When lithium orthoniobate in P63mc is calculated with PBEsol, harmonic, the lowest non-acoustic phonon frequency at Γ using the PBEsol functional (negative values denote imaginary modes) is 103 cm⁻¹, the highest Γ-point phonon frequency without LO-TO splitting (PBEsol) is 814 cm⁻¹, the min ωph(q) over cell-doubling q (PBEsol, < 0 if imaginary) is 70 cm⁻¹, the most negative phonon frequency (PBEsol, 0 if no imaginary modes) is 0 cm⁻¹, the maximum phonon frequency (PBEsol) is 846 cm⁻¹ and the centroid of the PBEsol phonon density of states is 397 cm⁻¹.